[HSE06] PdAsS (space group P213, #198), S 2p3/2 core-level photoemission: binding energy from the Fermi level = 161.55 eV
[r2SCAN] YCo2B6 (space group Immm, #71): formation energy = -0.5 eV per atom
[r2SCAN] SrCuScSe3 (space group Cmcm, #63): bulk over shear modulus = 2.06, longitudinal sound speed = 4.20 km/s, transverse sound speed = 2.28 km/s, mean sound speed = 2.55 km/s, Debye temperature = 268 K, minimum lattice thermal conductivity = 0.61 W/(m K)
[DD-r2SCANH] Sr6HoSc(BO3)6 (space group R-3, #148) (remark: 4f levels left out): computed band gap = 8.4 eV